DFT results

Q: What does DFT (r2SCAN) give for O4PrSb (No. 14) (remark: 4f levels left out)?
A: The calculated smallest direct gap is 3.92 eV, the calculated band gap in the presence of spin-orbit coupling is 3.90 eV and the calculated min. direct gap (incl. SOC) is 3.90 eV.

Q: What does r2SCANh give for double perovskite Ca2O6ScTa?
A: The V/N is 12.1 A^3/atom.

Task: estimate the DFT (r2SCAN) result for As4Cr3Fe (No. 10).
Answer: elastic constant C44 39.2 GPa, elastic constant C55 87.3 GPa, elastic constant C66 87.4 GPa, elastic constant C15 -3.6 GPa, elastic constant C25 0.7 GPa and elastic constant C35 -2.7 GPa

Task: estimate the HSE06 with spin–orbit coupling result for GaP/AlP on AlP(110).
Answer: conduction-band offset (AlP minus GaP) -0.573 eV, valence-band offset (GaP minus AlP) 0.622 eV, calculated band gap of GaP 2.20 eV and calculated band gap of AlP 2.25 eV
When the interface of AlP with GaP (zincblende) is measured, the valence band offset is 0.55 eV (GaP's edge is the higher).